Computed values

## Li₂FeO₄ (#227), start: r²SCAN
spin-polarised G0W0 from r2SCAN (with PBEsol+U's spin-orbit coupling added) results
band gap by G0W0 from r2SCAN with spin-orbit coupling: 2.38 eV
splitting of the conduction edge between the spins by G0W0 from r2SCAN with spin-orbit coupling: 0.00 eV
margin from the conduction edge up to the lowest empty d level by G0W0 from r2SCAN with spin-orbit coupling: 0.00 eV